{"compound": "cubic barium aluminum tantalate", "space_group": "Fm-3m", "method": "r2SCAN meta-GGA", "min. optical phonon freq. at Γ (imag. as negative) [1/cm]": 140.6, "relative permittivity ε_r (electronic contribution, averaged over directions)": 4.313, "orientationally averaged refractive index in the long-wavelength limit": 2.077, "refractive index difference n_e − n_o": 0.000}
{"compound": "In0.125Ga0.875P/In0.125Al0.125Ga0.75P on GaP(110)", "method": "HSE06 + spin-orbit coupling", "conduction band offset ΔE_c (positive if lower in In0.125Ga0.875P) [eV]": -0.067, "valence band offset ΔE_v (positive if lower in In0.125Al0.125Ga0.75P) [eV]": 0.066, "computed bandgap of In0.125Ga0.875P [eV]": 2.028, "computed bandgap of In0.125Al0.125Ga0.75P [eV]": 2.027}
{"compound": "fergusonite lutetium orthoniobate", "space_group": "C2/c", "method": "r2SCAN meta-GGA", "min. optical phonon freq. at Γ (imag. as negative) [1/cm]": 113.5}
{"compound": "monoclinic Cl4SSm2", "space_group": "C2/c", "system": "(100) slab, Cl termination above Sm, from the bulk band edges", "method": "HSE06 hybrid DFT", "remark": "4f levels left out", "surface ionisation energy [eV]": 8.30}
{"compound": "orthorhombic CuNiTi", "space_group": "Pnma", "method": "r2SCAN meta-GGA", "Ti 3d contribution to N(E_F) in states per eV per Ti atom": 0.60, "Ni 3d contribution to N(E_F) in states per eV per Ni atom": 0.21, "Cu 3d contribution to N(E_F) in states per eV per Cu atom": 0.062}
{"compound": "monoclinic NiSn2Ti5", "space_group": "Pm", "method": "r2SCAN meta-GGA", "E_f [eV atom⁻¹]": -0.31}
{"compound": "orthorhombic Co2FO3", "space_group": "Cmce", "method": "r2SCAN+U", "magnetic moment per atom [μB per atom]": 0.00}
{"compound": "monoclinic La3Pd4Zn2", "space_group": "C2/m", "method": "r2SCAN meta-GGA", "reflectance at a wavelength of 450 nm [%]": 41, "reflectance at a wavelength of 550 nm [%]": 49, "reflectance at a wavelength of 633 nm [%]": 56, "reflectance at a wavelength of 650 nm [%]": 57}